First-principles data

Experimentally, Ga4SnSe7 (Pc) has a density of 5.009 g/cm³ (monoclinic, single crystal, X-ray density). Within r2SCAN+rVV10, Ga₄SnSe₇ (Pc) is found to have a modulus of rigidity (G) of 18.0 GPa, an elastic modulus of 45.6 GPa, a Poisson ratio (ν) of 0.27, a ρ of 4.99 g/cc, a modulus of hydrostatic compression of 32.3 GPa and a universal anisotropy index A^U of 0.73. HfRuGe₂ (Pbam) was studied in r2SCAN, where its modulus of rigidity (G) equals 89 GPa and its elastic modulus equals 228 GPa. Within r2SCAN, MgV₂N₃ (R3̄m) is found to have a modulus of rigidity (G) of 187 GPa and an elastic modulus of 456 GPa. SnP (I4mm) was studied in r2SCAN+rVV10, where its modulus of rigidity (G) equals 44 GPa and its elastic modulus equals 109 GPa. IrCl₄F₆ (P2₁/c) was studied in r2SCAN+rVV10, where its modulus of rigidity (G) equals 5.4 GPa, its elastic modulus equals 14.3 GPa, its Poisson ratio (ν) equals 0.31, its ρ equals 3.73 g/cc, its modulus of hydrostatic compression equals 12.3 GPa and its universal anisotropy index A^U equals 2.0. Within r2SCAN, RhTiRuSe4 (Cm) is found to have a modulus of rigidity (G) of 45.5 GPa, an elastic modulus of 119 GPa, a Poisson ratio (ν) of 0.31, a ρ of 7.29 g/cc and a modulus of hydrostatic compression of 100 GPa. Within r2SCAN, BaMg₅Al₂ (Immm) is found to have a modulus of rigidity (G) of 25.7 GPa, an elastic modulus of 62.7 GPa, a Poisson ratio (ν) of 0.22, a ρ of 2.47 g/cc, a modulus of hydrostatic compression of 37.3 GPa and a universal anisotropy index A^U of 0.89. Within r2SCAN, Fe3AlC (R-3m) is found to have a modulus of rigidity (G) of 83 GPa and an elastic modulus of 213 GPa.